Computed values

With a learned potential, harmonic, at constant volume, without any electrons' part, on a structure that the potential relaxed and DFT didn't, we obtain for Zr<sub>5</sub>Si<sub>3</sub>B in P6<sub>3</sub>/mcm, hexagonal a harmonic heat capacity at 298 K by a learned potential of 196.2 J/(mol K).